Computed values

r²SCAN predicts that GdS2 (P21/c) has a unit cell volume (Z = 4) of 248.9 Å³ and a volume per atom of 20.74 Å³.
r²SCAN gives La2TaN2 (P4/nmm) a unit cell volume (Z = 4) of 373.2 Å³.
r²SCAN predicts that SnSi2Ge3 (I-4m2) has a unit cell volume (12 atoms) of 282.9 Å³.
PET-OMat-S (machine-learned potential) gives LiCuS (F-43m) a unit cell volume (Z = 4) of 170.9 Å³ and a volume per atom of 14.24 Å³.
r2SCAN+U+rVV10 gives CuMnBr4 (P2) a unit cell volume (12 atoms) of 304.3 Å³ and a volume per atom of 25.36 Å³.
r²SCAN predicts that Ba2Sc2Te5 (Immm) has a unit cell volume of 1220 Å³ and a number of formula units Z of 4.
PBEsol predicts that BiSbIn2O6 (R3) has a unit cell volume (hexagonal axes) of 434.7 Å³ and a number of atoms in the cell of 30.
PBEsol gives A15 Ta3Sb a unit cell volume of 144.1 Å³, a number of atoms in the cell of 8 and a volume per atom of 18.01 Å³.
r²SCAN gives Ti2NiP5 (Pnma) a unit cell volume (32 atoms) of 458.9 Å³ and a volume per atom of 14.34 Å³.
r²SCAN predicts that Pd4CuInSi (P4/mmm) has a unit cell volume (7 atoms) of 106.8 Å³.
rSCAN gives TaZn2Sb (I-4m2) a unit cell volume of 135.3 Å³ and a number of formula units Z of 2.
Tersoff (force field) predicts that GeSi7 (Amm2) has a unit cell volume of 325.3 Å³, a number of formula units Z of 2 and a volume per atom of 20.33 Å³.
PET-OMAD-S (machine-learned potential) gives Li2ZnCdAs2 (P-4m2) a unit cell volume of 111.1 Å³ and a number of formula units Z of 1.
r²SCAN gives TiMoB2 (Amm2) a unit cell volume of 82.00 Å³ and a number of atoms in the cell of 8.
r²SCAN gives BaCaMg2Bi4 (Imma) a unit cell volume of 1042 Å³ and a number of formula units Z of 4.
PET-MAD-S 1.6 (machine-learned potential) predicts that LaYNi2Se6 (P4/mmm) has a unit cell volume of 208.7 Å³, a number of formula units Z of 1 and a volume per atom of 20.87 Å³.
PBE predicts that Ni3Ag3Sn2 (Pm) has a unit cell volume of 129.0 Å³ and a number of formula units Z of 1.
PBEsol predicts that MgZn2O3 (P-3m1) has a unit cell volume (Z = 1) of 57.52 Å³.
BEEF-vdW predicts that Hf2TaMoGe2 (Pmc2_1) has a unit cell volume of 213.6 Å³, a number of formula units Z of 2 and a volume per atom of 17.80 Å³.
r2SCAN+SOC gives Pd7Ga (Fm-3m) a unit cell volume of 472.6 Å³ and a number of formula units Z of 4.
r²SCAN gives Ce8CoGa3 (P6_3mc) a unit cell volume of 597.1 Å³ and a number of formula units Z of 2.
EAM (force field) gives austenite (Fe) (remark: not the ground state) a unit cell volume of 48.96 Å³ and a number of atoms in the cell of 4.
PBEsol predicts that Ir (Fd-3m) has a unit cell volume of 363.9 Å³ and a number of atoms in the cell of 24.
PBEsol gives Cd2MgZnS2Se2 (Pm) a unit cell volume (8 atoms) of 194.9 Å³.
MACE-MPA-0 (machine-learned potential) gives In2AlP3 (I-4m2) a unit cell volume of 293.9 Å³, a number of atoms in the cell of 12 and a volume per atom of 24.49 Å³.
r²SCAN gives VCu7P4 (P-43m) a unit cell volume (12 atoms) of 163.3 Å³.
r²SCAN gives LuZn3N3 (P6_3/mmc) a unit cell volume of 168.4 Å³ and a number of formula units Z of 2.
r²SCAN predicts that Na2WTe4O12 (C2/c) has a unit cell volume (Z = 4) of 1093 Å³.
r2SCAN+rVV10 predicts that KHTe (Amm2) has a unit cell volume (Z = 2) of 179.8 Å³.
r²SCAN gives AgInSn (Amm2) a unit cell volume (6 atoms) of 138.4 Å³.
r2SCAN+rVV10 gives Ca7Mg2Sb2Te6 (P-3m1) a unit cell volume (Z = 1) of 530.9 Å³.
r²SCAN gives Zr8BC7 (Fm-3m) a unit cell volume (64 atoms) of 848.0 Å³.